DFT results

At the PET-OMat-S (machine-learned potential) level, NaCl-type LaSb shows a relative energy vs. the P4/mmm polymorph of -259.8 meV/atom.